Simulation summary

NbV5Ge2C [Amm2] | DFT (r2SCAN) | density 7.16 g/cm³ | cohesive energy 5.44 eV/atom | states at Fermi level 0.63 per eV per atom